PBEsol predicts that HfSc$_3$Ta$_4$Ga$_4$ [I4mm, No. 107] (-3% [100] uniaxial strain) has a lowest optical phonon at the zone centre (negative if imaginary) of 41.01 cm⁻¹. PBEsol predicts that LaCoBN [P4/nmm, No. 129] has a lowest optical phonon at the zone centre (negative if imaginary) of 112.7 cm⁻¹, a resistivity from phonons at 300 K (in the basal plane) of 25.81 μΩ cm, a resistivity from phonons at 300 K (along c) of 30.02 μΩ cm, an electron-phonon coupling constant λ of 0.248 and an electrons' mean free path at 300 K of 11.14 nm. r2SCAN predicts that Ga4Al3As3Sb4 [R3m] has a lowest optical phonon at the zone centre (negative if imaginary) of 31.10 cm⁻¹. PBEsol gives K$_2$YO$_6$I [Fm$\bar{3}$m, No. 225] (biaxial ε$_∥$ = +3%, (001) plane) a lowest optical phonon at the zone centre (negative if imaginary) of 98.96 cm⁻¹. r²SCAN+D3(BJ) gives In3ScO6 [R-3] a lowest optical phonon at the zone centre (negative if imaginary) of 93.78 cm⁻¹, a mean electronic relative permittivity of 4.285, a long-wavelength refractive index (mean over directions) of 2.070 and a birefringence (extraordinary less ordinary index) of -0.033. r2SCAN predicts that NaLiIn$_2$Se$_4$ [I$\bar{4}$, No. 82] (keeping the NaLiGa$_2$Se$_4$ lattice) has a lowest optical phonon at the zone centre (negative if imaginary) of 48.05 cm⁻¹, a mean electronic relative permittivity of 5.225, a long-wavelength refractive index (mean over directions) of 2.286 and a birefringence (extraordinary less ordinary index) of -0.003. rVV10 predicts that InGaTe$_3$ [Cmc2$_1$, No. 36] (+3% [100] uniaxial strain) has a lowest optical phonon at the zone centre (negative if imaginary) of 21.63 cm⁻¹. PBEsol gives Ca$_6$HfO$_8$ [Fm$\bar{3}$m, No. 225] a lowest optical phonon at the zone centre (negative if imaginary) of 117.6 cm⁻¹, a mean lattice thermal conductivity at 300 K of 6.905 W/(m K) and a mean lattice thermal conductivity at 300 K with a single isotope of each element of 6.955 W/(m K). r2SCAN gives In$_2$Te [R$\bar{3}$m, No. 166] (P = 2 GPa) a lowest optical phonon at the zone centre (negative if imaginary) of 51.09 cm⁻¹. r2SCAN predicts that TaCrSiC$_3$ [P3m1, No. 156] has a lowest optical phonon at the zone centre (negative if imaginary) of 95.70 cm⁻¹. rVV10 gives La2Te2S [R-3m] a lowest optical phonon at the zone centre (negative if imaginary) of 41.63 cm⁻¹. r2SCAN predicts that NbPt [Amm2, No. 38] (+0.5% [001] uniaxial strain) has a lowest optical phonon at the zone centre (negative if imaginary) of 76.82 cm⁻¹. r2SCAN predicts that AuAg$_3$ [I4/mmm, No. 139] ((001) in-plane biaxial strain of -3%, no out-of-plane cell relaxation) has a lowest optical phonon at the zone centre (negative if imaginary) of 104.0 cm⁻¹. PBEsol predicts that NbMoIr$_2$Al$_4$ [P$\bar{4}$m2, No. 115] has a lowest optical phonon at the zone centre (negative if imaginary) of 83.26 cm⁻¹. PET-MAD-S 1.6+D3(BJ) (machine-learned potential) gives B$_4$N$_3$P [Cm, No. 8] a lowest optical phonon at the zone centre (negative if imaginary) of 350.1 cm⁻¹. LDA gives Si$_2$Ge$_3$C [Imm2, No. 44] a lowest optical phonon at the zone centre (negative if imaginary) of 98.21 cm⁻¹. PBEsol predicts that BaAg$_4$As$_2$ [R$\bar{3}$m, No. 166] has a lowest optical phonon at the zone centre (negative if imaginary) of 49.30 cm⁻¹. PBEsol predicts that NbAuLi [Cmme, No. 67] (keeping the NbAuAg lattice) has a lowest optical phonon at the zone centre (negative if imaginary) of 38.91 cm⁻¹. r2SCAN predicts that CdPb3S3Se [R3m] has a lowest optical phonon at the zone centre (negative if imaginary) of 37.42 cm⁻¹. HSE12s predicts that FeB [Cmcm, No. 63] (remark: doubtful) has a lowest optical phonon at the zone centre (negative if imaginary) of -202.2 cm⁻¹. PBEsol gives BaLaCd$_2$Zn$_2$ [P$\bar{3}$m1, No. 164] a lowest optical phonon at the zone centre (negative if imaginary) of 49.60 cm⁻¹, a resistivity from phonons at 300 K (in the basal plane) of 62.96 μΩ cm, a resistivity from phonons at 300 K (along c) of 268.0 μΩ cm, an electron-phonon coupling constant λ of 0.949 and an electrons' mean free path at 300 K of 2.579 nm. MACE-MPA-0 (machine-learned potential) gives Ba$_2$Au$_2$Sn [Immm, No. 71] (biaxial ε$_∥$ = -1.5%, (100) plane) a lowest optical phonon at the zone centre (negative if imaginary) of 46.95 cm⁻¹. HSE06 predicts that CaMgAu$_2$ [P4/mmm, No. 123] has a lowest optical phonon at the zone centre (negative if imaginary) of 58.30 cm⁻¹. HSE06 gives Mg$_4$Au$_4$Al$_3$Ga [P$\bar{4}$3m, No. 215] a lowest optical phonon at the zone centre (negative if imaginary) of 71.46 cm⁻¹.